First-principles data

With r2SCAN, we obtain for FO<sub>2</sub>PbSc [P4mm] an enthalpy of formation of -2.92 eV per atom.
Calculations on BCHoNi [P4/nmm] with PBE yield an enthalpy of formation of -0.54 eV per atom.